Compound; Symmetry; Method; Result
rhombohedral Ag2SnTeO6; R3; HSE06; "unit-cell volume (hexagonal axes) 421.6 Å³; number of formula units Z 3; volume per atom 14.05 Å³"
orthorhombic perrhenic anhydride (Re2O7); P2_12_12_1; PET-MAD (a learned potential that was trained on r2SCAN), at its own relaxed structure and not DFT's; unit-cell volume (Z = 8) 1064 Å³